Simulation summary

Task: estimate the r2SCAN result for LaZnAsN (space group P6₃mc, hexagonal).
Answer: number of electrons in occupied 5d states per La atom 1.7, DOS-weighted average of E − EF over occupied La 5d states -2.55 eV, number of electrons in occupied 4f states per La atom 0.2, DOS-weighted average of E − EF over occupied La 4f states -1.17 eV, number of electrons in occupied 3d states per Zn atom 9.9 and DOS-weighted average of E − EF over occupied Zn 3d states -6.50 eV

Q: What does rVV10 give for TiFe₂In (space group P4/mmm, tetragonal)?
A: The elastic constant C12 is 75.43 GPa, the elastic constant C13 is 118.7 GPa, the elastic constant C33 is 176.8 GPa, the elastic constant C44 is 104.5 GPa, the highest spin moment of any atom is 0.922 μ_B and the magnetocrystalline anisotropy K per atom (K > 0 for an easy axis) is -0.023 meV per atom.

Task: estimate the r2SCAN+U result for NaMnCrF₆ (space group P321, trigonal).
Answer: NV (300 K) 7.6e+20 cm⁻³, separation of the two highest valence bands in the VBM spin channel 0.00 eV and energy offset to the valence-band maximum of the other spin channel 0.78 eV

Task: estimate the HSE06+SOC result for negative charge carriers (e⁻) in Hf₂Pt₂GaSb (space group I4̄2d, tetragonal).
Answer: (PF/τ)_max (300 K) 12 ×10¹⁰ W/(m K² s), (PF/τ)_max (600 K) 30 ×10¹⁰ W/(m K² s) and (PF/τ)_max (900 K) 52 ×10¹⁰ W/(m K² s)

Task: estimate the r2SCAN+rVV10 with HSE06 band edges result for a Sb antisite on the Ge site in GeSb₂Te₄ (space group R3m, rhombohedral) (at the defect's most favorable μ limit).
Answer: midgap formation energy 0.30 eV

Task: estimate the r2SCAN+rVV10 with HSE06 band edges result for the Cu₁₅Si₄(110) (I4̄3d)/Na₂S(110) (Fm3̄m) interface (remark: this method failed a lab check: a barrier's change between two metals on one substrate).
Answer: n-type Schottky barrier 0.76 eV and p-type Schottky barrier 2.83 eV

Q: What does HSE06 give for BaCuPdF₆ (space group C2, monoclinic)?
A: The computed min. direct gap is 4.40 eV.

Q: What does r2SCAN+rVV10 give for KAg₂NbSe₄ (space group Ama2, orthorhombic)?
A: The closest Nb–Se contact distance is 2.41 Å, the closest Ag–Se contact distance is 2.59 Å and the closest K–Se contact distance is 3.50 Å.

Task: estimate the r2SCAN result for YZr₄O₉ (space group P1, triclinic).
Answer: magnetic polarization J 0.068 T

Q: What does HSE06+SOC give for negative charge carriers (e⁻) in CsSn₂Br₅ (space group I4/mcm, tetragonal)?
A: The thermopower at 600 K for a doping level of 1e+18 cm⁻³ is -553 uV/K, the thermopower at 600 K for a doping level of 1e+19 cm⁻³ is -355 uV/K, the thermopower at 600 K for a doping level of 1e+20 cm⁻³ is -166 uV/K and the thermopower at 600 K for a doping level of 1e+21 cm⁻³ is -86 uV/K.

Q: What does r2SCAN give for NbNiGa (space group F-43m)?
A: The electron polaron coupling constant α is 0.096, the electron polaron binding energy is 3.6 meV, the electron-polaron mass m_pol is 0.44 m_e, the hole Fröhlich coupling constant is 0.066, the binding energy E_pol of a hole polaron is 2.5 meV and the effective mass of the hole polaron is 0.22 m_e.

Task: estimate the r2SCAN+SOC result for Ba₂ZnSbP (space group P2₁/m, monoclinic) (remark: The undoped crystal's own electrons and holes change the coefficient by 10 μV/K or more up to 10¹⁸ per cm³ at 600 K and up to 10¹⁹ at 900 K, and the second set's often at heavier doping and lower temperature too. Those values hang on the gap, and on giving electrons and holes the same relaxation time. r2SCAN usually makes a gap too narrow. HSE06 gives these bands a gap of 0.92 eV).
Answer: σ/τ (undoped, 600 K) 0.019 ×10¹⁸ per Ω m s and σ/τ (undoped, 900 K) 0.26 ×10¹⁸ per Ω m s